Simulation summary

Task: estimate the PBEsol result for Co2FeAl [Fm-3m].
Answer: net magnetic moment 4.92 μB/formula unit

Task: estimate the r2SCAN result for YNi3Ge2 [C2/m] (remark: the magnetic order is undecided).
Answer: net magnetic moment 0.4 μB/formula unit

Q: What does r2SCAN give for Au4CuNi [C2/m]?
A: The net magnetic moment is 0.59 μB/formula unit.

Q: What does HSE06+D3 give for tetradymite-type Sb2Te2Se?
A: The net magnetic moment is 0.00 μB/formula unit.

Task: estimate the r2SCAN result for Co4Mn2BaGe2 [P4/mmm] (remark: the magnetic order is undecided).
Answer: net magnetic moment 11.2 μB/formula unit

Task: estimate the HSEsol result for CoMo5Ti2 [Pmmm] (remark: another spin order may be lower).
Answer: net magnetic moment 1.23 μB/formula unit

Task: estimate the r2SCAN result for Li4Ge5O12 [P-1].
Answer: net magnetic moment 0.00 μB/formula unit

Q: What does WC give for Hf2Mn3Ir [R-3m] (remark: not the ground state)?
A: The net magnetic moment is 5.38 μB/formula unit.

Q: What does r²SCAN+U give for NiCr2O6 [P42/mnm]?
A: The net magnetic moment is 4.00 μB/formula unit.

Task: estimate the PBEsol+SOC result for GdBa2SbO6 [Fm-3m] (remark: other calculations of this phase find no net moment).
Answer: net magnetic moment 6.95 μB/formula unit

Q: What does r²SCAN+rVV10 give for Al2PbI8 [P2/c]?
A: The net magnetic moment is 0.00 μB/formula unit.

Q: What does r2SCAN give for orthorhombic EuI2 [Pbca]?
A: The net magnetic moment is 7.00 μB/formula unit.

Task: estimate the r2SCAN result for K2GeSiB6 [R3m].
Answer: net magnetic moment 0.00 μB/formula unit

Q: What does PBE give for PtNi [R-3m]?
A: The net magnetic moment is 0.98 μB/formula unit.

Task: estimate the HSE06 result for FeAlO3 [R3c] (remark: not the ground state).
Answer: net magnetic moment 5.0 μB/formula unit

Task: estimate the PBE+D3(BJ) result for Pt2VSe6 [C2/m] (remark: another spin order may be lower).
Answer: net magnetic moment 1.44 μB/formula unit

Task: estimate the BEEF-vdW result for 1T-CrTe2.
Answer: net magnetic moment 2.50 μB/formula unit

Task: estimate the r2SCAN result for Ga2Co [P4/mmm].
Answer: net magnetic moment 0.07 μB/formula unit

Q: What does r2SCAN give for Mn4Na3N4 [P4/mmm]?
A: The net magnetic moment is 0.00 μB/formula unit.

Q: What does r²SCAN+rVV10 give for PuTl2RbCl8 [P2/m]?
A: The net magnetic moment is 0.00 μB/formula unit.

Task: estimate the AM05 result for L12 Ni3Cr [Pm-3m].
Answer: net magnetic moment 2.13 μB/formula unit

Task: estimate the revTPSS result for pyrochroite MnH2O2 [P-3m1] (remark: not the ground state).
Answer: net magnetic moment 5.0 μB/formula unit

Q: What does revPBE give for AsNiO3 [R-3c] (remark: not the ground state)?
A: The net magnetic moment is 1.23 μB/formula unit.

Task: estimate the rev-vdW-DF2 result for BaGeBr6 [R-3].
Answer: net magnetic moment 0.00 μB/formula unit